Simulation summary

GGA-PBEsol gives ScSi2TaO8 [I-4] a polarization-averaged long-wavelength refractive index of 2.186 and an optical birefringence (extraordinary minus ordinary) of -0.038.